Simulation summary

Formula, Symmetry, System, Theory, Remark, Result, experiment
strontium chromium oxide (Sr4Cr3O9), P1, -, r²SCAN+U, -, hole mass (at 28° from [1−10]) 16 m_e; hole mass (at 2° from c) 19 m_e, -
intermetallic K6ZnBi5, Pmmn, "(001) surface, top layer K, then 2 Bi and 2 K", r²SCAN+rVV10, -, tensile surface stress averaged over directions 0.1 N/m, -
Ba2TiSnO6, Fm-3m, "Sn on Ba's site, in the growth that favours it most", r²SCAN with HSE06 band edges, further charges may be stable, formation energy with Fermi level at valence band top (charge +2) -2.02 eV, -
zinc blende Si0.5Sn0.5, -, -, DFT-LDA, -, energy relative to the P3m1 structure 1.94 meV/atom, -
takedaite (calcium orthoborate), -, "gap: HSE06, wavelength: 589, thickness: 500", "an independent-particle absorption spectrum (r²SCAN, shifted to HSE06's gap)", -, theoretical height of the onset of absorption above the band gap 0.77 eV; refractive index at 589 nm 1.73; birefringence at 589 nm 0.095, -
Pa2O4F, R-3m, -, HSE06 hybrid DFT, -, theoretical gap of one spin 5.55 eV, -
nitronium hexafluoroantimonate, Cmmm, -, HSE06 hybrid DFT, -, theoretical band gap 6.08 eV, -
aluminum antimonate, I41md, -, r2SCAN meta-GGA, -, "electrons per atom (filled shells, Al 3p) 0.7; band centre from the valence band top (filled shells, Al 3p) -4.31 eV; electrons per atom (filled shells, Sb 5s) 0.7; band centre from the valence band top (filled shells, Sb 5s) -8.79 eV; electrons per atom (filled shells, Sb 5p) 1.1; band centre from the valence band top (filled shells, Sb 5p) -5.41 eV", -
zirconium chromium iron carbide (Zr2Cr4Fe3C3), C2/c, -, r2SCAN meta-GGA, -, magnetisation 0.84 T; spin polarisation at Fermi level 26 %, -
MnCo2Sn, Fm-3m, -3% uniaxial strain along [110], PBEsol+SOC, -, magnetic moment 1.25 μB per atom, unstrained MnCo2Sn (Fm-3m): saturation moment per atom = 1.27 μB
PtAsTe, Pmn21, -, BLYP, -, density of states within about 0.2 eV of the Fermi level 0.520 states/eV per atom, -
Br2ICl, C2/m, "biaxial ε∥ = -3%, (001) plane", r²SCAN+D3(BJ), -, volume 32.2 Å³ per atom, -
intermetallic SrAg4In, F-43m, -, r2SCAN meta-GGA, -, shear modulus 24.0 GPa; Young's modulus 64.4 GPa; Poisson ratio 0.34; density 8.19 g/cm³; hydrostatic bulk modulus 68.4 GPa; universal anisotropy index 0.30, -
pyrochlore scandium disilicate, Fd-3m, -, r2SCAN meta-GGA, -, bulk modulus 267 GPa, -
ordered LaSe0.75S0.25, Pm-3m, -, r2SCAN meta-GGA, -, formation energy -2.30 eV per atom, -
rubidium copper plutonium oxide (Rb2CuPu3O12), P-1, -, r2SCAN meta-GGA, -, site moments (Cu) -0.62 μB, -